First-principles data

rMS-RPBEl gives Sn3Sb (space group #122) a formation energy of 0.01 eV/atom.

DFT-r2SCAN gives YCu3 (space group #59) a unscreened plasma energy of free electrons of 4.91 eV, a least unscreened plasma energy over polarisations of 3.54 eV, a lowest plasmon of 12.56 eV, a plasmonic quality −ε1/ε2 at 633 nm of 1.1, a sunlight absorbed by an opaque piece of 30 % and a daylight through a 10 nm film of 39 %.